crystal & space group & theory & remark & result \\
\hline
crystalline Hf$_3$WN$_4$ on an Al$_2$O$_3$ substrate & - & r2SCAN with HSE06 band edges & a learned potential made the glass; doubtful & φ$_{Bp}$ 3.422 eV \\
BaLa2Rh9 & R-3m & r2SCAN & - & distance between nearest rhodium atoms 2.64 Å; shortest La–Rh bond length 3.06 Å; shortest Ba–Rh bond length 3.11 Å \\